Calculated properties

trigonal IrGe4(0001)/3C-Ag(111) by r²SCAN+rVV10 -> shortest distance across 2.46 Å, contact potential 0.242 eV
trigonal BaCaPt2As2 (P-3m1, #164) by r2SCAN -> states at the Fermi level per eV per atom of its element (Ba 5d) 0.34, states at the Fermi level per eV per atom of its element (Ca 3d) 0.25, states at the Fermi level per eV per atom of its element (Pt 5d) 0.61, states at the Fermi level per eV per atom of its element (As 4s) 0.028, states at the Fermi level per eV per atom of its element (As 4p) 0.81
Pd5Se8 (I-4m2), neutral Pd-on-Se antisite (3-fold site), 26-atom cell by r2SCAN -> mean outward shift of the defect site's first shell of neighbours -0.055 Å, largest shift of a host atom 0.177 Å
orthorhombic KCu(CO3)F (Pmc21, #26) by r²SCAN and HSE06 -> static dielectric constant 5.8
monoclinic SrFe2F6 (C2/m, #12) by r²SCAN+U -> hole mass (along b) 11 m_e, hole mass (along a) 24 m_e
monoclinic C15H12ClNO2 (C2, #5) by r²SCAN+rVV10 -> elastic constant (C44) 4.6 GPa, elastic constant (C55) 6.4 GPa, elastic constant (C66) 2.6 GPa, elastic constant (C15) 0.4 GPa, elastic constant (C25) 0.0 GPa, elastic constant (C35) 2.6 GPa
NaBeF3 (C2/c) by r²SCAN + spin-orbit coupling -> valence spin splitting 0.00 meV, valence spin splitting coefficient α 0.00 eV Å, conduction spin splitting 0.00 meV, conduction spin splitting coefficient α 0.00 eV Å
orthorhombic MoMnCo (Imma, #74) by r2SCAN -> field gradient Vzz (Mo) -2.49 ×10²¹ V/m², field gradient's asymmetry (Mo) 0.64, quadrupole coupling size (Mo) 1.32 MHz, highest NQR line (Mo) 0.371 MHz, field gradient Vzz (Mn) 2.04 ×10²¹ V/m², field gradient's asymmetry (Mn) 0.38